Computed values

Ta4B3 (I41/amd, no. 141); DFT-r2SCAN; cell volume (56 atoms): 684.9 Å³
Ta3VC4 (C2/m, no. 12); PET-OMat-S (machine-learned potential); cell volume (Z = 2): 172.3 Å³
Mg2HfSnO6 (R3, no. 146); r2SCAN+U+rVV10; cell volume (hexagonal axes, Z = 3): 335.1 Å³
Mg6PdPt (P4/mmm); DFT-r2SCAN; cell volume (Z = 1): 141.2 Å³
Ti3C2Sb (P63/mmc, no. 194); DFT-r2SCAN; cell volume (12 atoms): 159.0 Å³
delafossite CuAlO2 (R-3m, no. 166); DFT (LDA); cell volume (hexagonal axes, 12 atoms): 115.5 Å³
Ga2AlN3 (P3m1, no. 156); DFT-PBE; cell volume: 68.34 Å³; number of formula units Z: 1
NbV3Au4 (I4/mmm, no. 139); DFT-r2SCAN; cell volume: 262.2 Å³; number of formula units Z: 2; volume per atom: 16.39 Å³
TaVO4 (I41md, no. 109); r2SCAN+U; cell volume (Z = 4): 266.4 Å³; volume per atom: 11.10 Å³
ZnTe; DFT (LDA); cell volume: 216.9 Å³; number of formula units Z: 4
Sc2YN3 (P-3m1, no. 164); SevenNet-0 (machine-learned potential); cell volume: 75.78 Å³; number of formula units Z: 1; volume per atom: 12.63 Å³
HfTiN2 (Pmmn); DFT-PBEsol; cell volume (8 atoms): 83.50 Å³
Mo2Si3C5 (R3m, no. 160); SevenNet-l3i5 (machine-learned potential); cell volume (hexagonal axes, Z = 3): 342.3 Å³
Co2MnAl4 (I4mm, no. 107); DFT-HSE06 (remark: not the ground state; doubtful); cell volume: 177.9 Å³; number of formula units Z: 2
GaVO4 (F-43m, no. 216); DFT-r2SCAN; cell volume: 532.8 Å³; number of atoms in the cell: 24; volume per atom: 22.20 Å³
RbBiS2 (R-3m); MACE-MPA-0 (machine-learned potential); cell volume (hexagonal axes): 355.9 Å³; number of formula units Z: 3
VPd2Pb (Fm-3m); PET-OMat-S (machine-learned potential) (remark: not the ground state); cell volume (Z = 4): 281.2 Å³
BaBi (P-6m2); DFT (LDA); cell volume: 170.5 Å³; number of atoms in the cell: 4
ZnZrH6 (R-3m, no. 166); DFT-PBEsol; cell volume (hexagonal axes): 158.9 Å³; number of formula units Z: 3
Ga3Al4P6As (R3m, no. 160); DFT-r2SCAN; cell volume (hexagonal axes, Z = 3): 870.4 Å³
Ta2O5 (Pmmn, no. 59); PET-OMat-S (machine-learned potential); cell volume (14 atoms): 198.0 Å³
CaZrGeO5 (C2/c, no. 15); DFT-PBE; cell volume: 442.2 Å³; number of atoms in the cell: 32; volume per atom: 13.82 Å³
Ca2ZnNi2 (Immm, no. 71); OFR2; cell volume: 185.2 Å³; number of formula units Z: 2; volume per atom: 18.52 Å³
LiAlSe2 (I-42d, no. 122); DFT-PBE; cell volume (Z = 4): 379.2 Å³
CaMgAg (P-62m, no. 189); DFT-r2SCAN; cell volume (9 atoms): 223.8 Å³; volume per atom: 24.87 Å³
Nb2Pb (I4/mmm, no. 139); PET-MAD-S 1.6 (machine-learned potential); cell volume (6 atoms): 120.1 Å³
BAlN2 (P3m1); DFT-PBE; cell volume (4 atoms): 33.41 Å³
MgZn2SSe2 (P3m1, no. 156); DFT-PBEsol; cell volume: 134.4 Å³; number of atoms in the cell: 6
Mg2In2Se4S (P-3m1); r2SCAN+rVV10; cell volume: 223.5 Å³; number of formula units Z: 1
NiCuAl (P3m1, no. 156); DFT-r2SCAN; cell volume: 70.20 Å³; number of formula units Z: 2
CeGaO3 (R-3c, no. 167); DFT-r2SCAN; cell volume (hexagonal axes, Z = 6): 349.7 Å³
Cs2PbSnCl6 (P4/mmm); PET-MAD-S 1.6 (machine-learned potential); cell volume (Z = 1): 355.4 Å³